Simulation summary

Formula; Symmetry; System; Method; Remark; Result
spinel Ni₂GeO₄; -; +1% biaxial strain parallel to (001); DFT-PBEsol; -; lowest optical phonon at the zone centre (negative if imaginary) 155.3 cm⁻¹
Sr₂AlSi₃; #44; -; DFT-r2SCAN; -; "reflectance (450 nm) 36 %; reflectance (550 nm) 39 %; reflectance (633 nm) 42 %; reflectance (650 nm) 44 %"
La₂Au₂In₃; #12; -; DFT-r2SCAN; -; "width of hyperbolic range 0.00 eV; mean interband ε2 from 800 to 2500 nm 42"
La₆Al₂GeS₁₄; #143; -; DFT-r2SCAN; -; "rms displacement at 298 K (La, c) 0.101 Å; rms displacement at 298 K (La, perpendicular to c) 0.087 Å; rms displacement at 298 K (Al, c) 0.100 Å; rms displacement at 298 K (Al, perpendicular to c) 0.092 Å; rms displacement at 298 K (Ge, c) 0.079 Å; rms displacement at 298 K (Ge, perpendicular to c) 0.092 Å"
ScCu2; P6/mmm; on the lattice of ScZn2; DFT (LDA); -; "density of states within about 0.2 eV of the Fermi level 0.752 states/eV per atom; mean Fermi velocity 4.209 10⁵ m/s"
BaMg₂Bi₂; #62; temperature: 300; r²SCAN+rVV10; -; lattice thermal conductivity along c at 300 K by the Boltzmann equation in r2SCAN 1.01 W/(m K)
C₁₃H₁₁CuNO₄; #9; -; r²SCAN+rVV10; -; "other spins edge below the valence band top 0.09 eV; other spins edge above the conduction band bottom 0.39 eV"
Sc₅InAl₄; #123; -; DFT-r2SCAN; -; resistivity times mean free path along worst axis 39.0 ×10⁻¹⁶ Ω m²
Pb₅SSe₂Te₂; #107; (010) surface, 9.3 Å thick film; DFT (LDA); -; surface electron affinity 4.10 eV
Pt₇Cu; #225; Mg-on-Pt substitution (next to 2 Cu and 10 Pt), 1 out of 28; DFT-PBEsol; -; substitution energy -1.74 eV
Sr7LaGe2V6O24; R-3m; double counting: following, bands: r2scan, kelvin: 600; r²SCAN+DMFT at 600 K; -; magnetic ions' share of the states at the poorer edge of the gap by DMFT, taken as 0 if there is no gap or a wide band sets it 0.00 %
Mg6SiO8; Fm-3m; (100) surface, ending in O over Mg4O2, from the bulk band edges; DFT-HSE06; -; surface electron affinity -0.31 eV
Fd-3m LuRh2(110) on Pnnm FeAs2(010); -; -; r²SCAN+rVV10 with HSE06 band edges; this method failed a lab check: a barrier's change between two metals on one substrate; "electron barrier 0.40 eV; hole barrier 0.92 eV"
Sr4CrMoO8; C2/m; -; r²SCAN with spin–orbit coupling; -; "orbital moments (spins along [1 0 −0.97], Cr) -0.025 μB; orbital moments (spins along [1 0 −0.97], Mo) -0.055 μB; orbital moments (spins along b, Cr) -0.028 μB; orbital moments (spins along b, Mo) -0.054 μB"
GaSnO(BO3); Pnma; -; DFT-r2SCAN; -; electron effective mass 0.84 m_e
Yb₂RhOsO₆; #12; -; DFT-r2SCAN; -; "states at the Fermi level per eV per atom of its element (Yb 5d) 0.043; states at the Fermi level per eV per atom of its element (Yb 4f) 3.55; states at the Fermi level per eV per atom of its element (Rh 4d) 0.25; states at the Fermi level per eV per atom of its element (Os 5d) 0.86; states at the Fermi level per eV per atom of its element (O 2p) 0.095"